Simulation summary

Boltzmann equation in r2SCAN+U gives Cu3MoO6 [P1, no. 1] (remark: without scattering by spins) a lattice thermal conductivity anisotropy κ_max/κ_min at 300 K (r2SCAN+U, BTE) of 3.47, a lattice thermal conductivity along the least conductive direction at 300 K (BTE, r2SCAN+U) of 1.15 W m-1 K-1 and an orientation-averaged phonon thermal conductivity at T = 300 K from r²SCAN+U Boltzmann transport calculations of 2.69 W m-1 K-1.
r2SCAN meta-GGA predicts that Zr3NbN3 [Cmcm, no. 63] has an unscreened plasma energy of the conduction electrons of 4.20 eV, a lowest unscreened intraband plasma energy over electric-field directions of 4.01 eV, a lowest plasmon excitation energy of 15.79 eV, an opaque-surface solar absorptance α_sol of 43 %, a daylight transmittance of a 10 nm film of 27 % and a hyperbolic spectral bandwidth Δ(ħω) of 0.00 eV.
r2SCAN meta-GGA predicts that VFeRh2 [P4/mmm, no. 123] has a V 3d orbital occupancy per atom of 3.8, a centroid of the occupied V 3d PDOS (EF = 0) of -2.21 eV, a Fe 3d orbital occupancy per atom of 6.5, a centroid of the occupied Fe 3d PDOS (EF = 0) of -3.24 eV, a Rh 4d orbital occupancy per atom of 8.3 and a centroid of the occupied Rh 4d PDOS (EF = 0) of -2.93 eV.
HSE06 hybrid DFT predicts that CaAu4In2Sn [R-3m, no. 166] has an electronic density of states near the Fermi level (within about 0.2 eV) of 0.322 states/eV per atom.
HSE06 with r2SCAN's spin-orbit shift predicts that the bismuth triiodide/molybdenum disulfide vdW heterojunction has a calculated bandgap of MoS2 of 2.07 eV and a calculated bandgap of BiI3 of 2.16 eV.
r2SCAN meta-GGA predicts that MoPt2 [Immm, no. 71] has a percent change in lattice parameter a per 1% change in volume of 0.35, an axial strain εb (%) at a volume strain of 1% of 0.31 and a percent c-axis strain at 1% volumetric strain of 0.34.
r2SCAN meta-GGA predicts that Ti8TaNb2 [C2/m] has a mass density of 6.45 g/cc.
r2SCAN meta-GGA predicts that SmZn2Al2(001) [I4/mmm, no. 139] (terminated by Zn over 2 Al) has a WF of 3.91 eV.
DD-RSH-CAM predicts that a missing Ag atom in BaAgSF [P4/nmm, no. 129] has a (0/1-) thermodynamic transition level above the valence band edge of 0.07 eV and a (0/1-) thermodynamic transition level below the conduction band edge of 3.28 eV.
r2SCAN meta-GGA gives the (001) surface of V7O13 [P-1] (ending in half a plane of O over O and V2O) a WF of 5.44 eV.
r2SCAN+rVV10 shifted to the HSE06 gap predicts that La2ZrTe5 [Pnma, no. 62] has a n∞ of 3.50, a high-frequency dielectric constant ε∞ of 12.3, a refractive index n (λ = 589 nm) of 4.09, a long-wavelength refractive-index anisotropy of 0.202, an optical birefringence at 589 nm of 0.526 and a direct-transition absorption onset at α = 1 × 10⁴ cm⁻¹ of 1.22 eV.
r2SCAN meta-GGA predicts that Ga2Al2Sb2O9 [Pbam, no. 55] (temperature: 300 K) has a thermal-conductivity-weighted median phonon group velocity of 3.2 km/s.
r2SCAN+rVV10 gives amorphous Si60La24B16 oxynitride with 45% N (remark: a learned potential made the glass) a high-frequency relative permittivity (ε∞) of 3.55 and a static dielectric constant of 11.2.
r2SCAN+rVV10 gives orthorhombic cobalt digermanide (110) deposited on face-centered cubic gold(100) a work of separation W_sep of 2.61 J m⁻², a shortest interatomic distance across the interface of 2.52 Å and a contact potential difference Φ(CoGe2) − Φ(Au) of -0.509 eV.
r2SCAN meta-GGA gives InTaF6 [Fm-3m, no. 225] an E_above_hull of 27 meV/atom, a cohesive energy of 5.06 eV atom⁻¹, a mass density of 3.31 g/cc and a formation enthalpy with spin-orbit coupling of -3.100 eV atom⁻¹.
r2SCAN meta-GGA gives YScO3 [Ibca] a √⟨u²⟩ per Cartesian component for Y at 298 K of 0.061 Å, a √⟨u²⟩ per Cartesian component for Sc at 298 K of 0.065 Å and a √⟨u²⟩ per Cartesian component for O at 298 K of 0.073 Å.
r2SCAN + spin-orbit coupling gives Tl3AtF2 [P21/m, no. 11] a spin splitting of the valence band of 0.00 meV, a spin-splitting coefficient αVB of 0.00 eV Å, a CB spin splitting of 0.00 meV and a spin-splitting parameter α of the conduction band of 0.00 eV Å.
r2SCAN+rVV10 gives BaSr2Ni [Cmcm, no. 63] a L* of 80, a CIELAB a* of 1, a b* value of 0.00 and a C* value in CIELAB color space of 1.
HSE06 hybrid DFT predicts that Ac2O3 [Cmcm, no. 63] has a calculated direct gap Eg^dir of 4.79 eV and a bandgap calculated with spin–orbit coupling (SOC) of 4.57 eV.
HSE06 hybrid DFT predicts that a random mixed crystal of Lu0.625Bi0.375VO4 [I41/amd, no. 141] has a calculated band gap of 4.08 eV.
GGA-PBEsol predicts that substitutional Cu on the Pt site (next to 2 Mo, 6 Ni and 4 Pt) in MoPt6Ni5 [Cmmm, no. 65] (substitution level 1/18) has an electronic density of states near the Fermi level (within about 0.4 eV) of 1.199 states/eV per atom, a spin polarisation near the Fermi level of -19.11 % and a maximum site-projected spin moment of 0.456 μ_B.
DD-r2SCANH gives tetragonal CaTiO3 [I4/mcm, no. 140] an excess of the smallest direct bandgap over the fundamental bandgap at the DD-r2SCANH level of 0.01 eV.
HSE06 hybrid DFT gives HfPt2Cu(100) [I4/mmm, no. 139] (d_slab = 7.9 Å) (remark: doubtful: it includes the strain energy of another functional's geometry) a surface formation energy of 2.37 J m⁻².
r2SCAN meta-GGA predicts that SrCu2F11 [I4/mcm, no. 140] (remark: has imaginary modes; may be too low, without LO-TO splitting) has a maximum phonon frequency of 728 cm-1.
r2SCAN+U+rVV10 gives LiMnI3 [R-3, no. 148] a mass density of 4.73 g/cc and a formation energy with respect to competing phases of 30 meV/atom.
rSCAN gives TiTa2Mo [Fm-3m, no. 225] (lattice fixed to that of TiV2Mo) a calculated band gap of 0.00 eV.
r2SCAN meta-GGA predicts that LaSc11Al12N24(12-1) [Pm, no. 6] has a surface formation energy of 1.65 J m⁻².
r2SCAN meta-GGA predicts that defect chalcopyrite HgGa2Se4 has a shear modulus μ of 21 GPa and an E-modulus of 53 GPa.
GGA-PBEsol gives Au7In2Ga2 [C2/m] (at 5 GPa) a calculated band gap of 0.00 eV.
r2SCAN+rVV10 predicts that ordered In0.75Al0.25Sb [P-43m, no. 215] has a bulk modulus B of 49 GPa.
r2SCAN meta-GGA gives HgGa2O4 [Fd-3m, no. 227] an average partial charge on mercury by Bader partitioning of 1.03 e, an average partial charge on gallium by Bader partitioning of 1.98 e and an average partial charge on oxygen by Bader partitioning of -1.25 e.
r2SCAN meta-GGA gives Sc5Au6Al [Immm, no. 71] an ε″ (interband, 0.5 eV) of 96, an ε″ (interband, 0.75 eV) of 60, an ε″ (interband, 1 eV) of 37, an ε″ (interband, 1.25 eV) of 20, an ε″ (interband, 1.5 eV) of 12 and an ε″ (interband, 2 eV) of 9.5.